Computed values

| formula | symmetry | theory | result |
|---|---|---|---|
| K2CuBr3 | Pnma | r²SCAN+rVV10 | C11 36.4 GPa; C12 9.9 GPa; C13 13.6 GPa; C22 37.0 GPa; C23 18.4 GPa; C33 35.4 GPa |
| KGdMo2O8 | P-1 | r2SCAN meta-GGA | C24 5.5 GPa; C25 -5.1 GPa; C26 -1.1 GPa; C34 3.2 GPa; C35 -7.4 GPa; C36 -4.5 GPa |
| Ca3Ga2 | P4/mbm | r2SCAN meta-GGA | C11 61.1 GPa; C12 28.5 GPa; C13 26.4 GPa; C33 40.9 GPa; C44 25.1 GPa; C66 39.0 GPa |
| Pr2SiO4(CN2) | P-1 | r2SCAN meta-GGA | C45 3.6 GPa; C46 5.5 GPa; C56 9.6 GPa |